{"compound": "orthorhombic Re2Si", "space_group": "Pbam", "method": "r2SCAN meta-GGA", "unit cell volume [Å³]": 330.2, "number of atoms in the cell": 24}